DFT results

With r2SCAN, we obtain for HfTiAl6 (P-6m2) a unit cell volume of 130.1 Å³ and a number of atoms in the cell of 8. Calculations on bcc In with PET-OMat-S (machine-learned potential) yield a volume of the conventional unit cell (2 atoms) of 55.31 Å³. With GFN1-xTB (tight binding), we obtain for face-centered cubic Pt a unit cell volume (4 atoms) of 69.19 Å³. Calculations on the Ta-Au compound TaAu (Cmme, #67) with WC yield a cell volume of 138.1 Å³ and a number of atoms in the cell of 8. Calculations on gold indium silicide (Au8In2Si) (Cm, #8) with r2SCAN yield a unit cell volume of 418.9 Å³, a number of formula units Z of 2 and a volume per atom of 19.04 Å³. With PET-OMat-S (machine-learned potential), we obtain for cobalt nickel silicide (Co2NiSi6) (I4/mmm, #139) a unit cell volume of 231.8 Å³, a number of atoms in the cell of 18 and a volume per atom of 12.88 Å³. With MACE-MPA-0 (machine-learned potential), we obtain for ordered Ca3Sn0.5Ge0.5O (Fm-3m, #225) a conventional cell volume of 900.8 Å³ and a number of atoms in the cell of 40. With BEEF-vdW, we obtain for La5Cu (P4/mmm) a unit cell volume of 199.2 Å³, a number of atoms in the cell of 6 and a volume per atom of 33.21 Å³. Calculations on chromium titanium telluride (CrTi3Te6) (R-3, #148) with r2SCAN yield a conventional cell volume (hexagonal axes) of 786.0 Å³ and a number of formula units Z of 3. With HSE06, we obtain for Au3Sc3S3Te2Se (Cm, #8) a unit-cell volume (24 atoms) of 570.7 Å³. With r2SCAN, we obtain for K2MgCl2Br2 (I4/mmm, #139) a volume of the conventional unit cell (14 atoms) of 402.7 Å³. Calculations on Cu23HgAs7PoS32 (Cm, #8) with r2SCANh yield a unit cell volume of 2385 Å³, a number of formula units Z of 2 and a volume per atom of 18.63 Å³. Calculations on TiV2CN2 (Cm) with HSEsol yield a cell volume (12 atoms) of 105.6 Å³. With PBE+U, we obtain for Na2MnSiO4 (Pmn2_1, #31) a unit cell volume of 216.3 Å³ and a number of formula units Z of 2. With rVV10, we obtain for C7H6N4Te (P-1, #2) a cell volume V of 403.2 Å³ and a number of formula units Z of 2. With PET-OMat-S (machine-learned potential), we obtain for InGa2NSb2 (Cm, #8) a cell volume V (Z = 2) of 289.5 Å³ and a volume per atom of 24.12 Å³.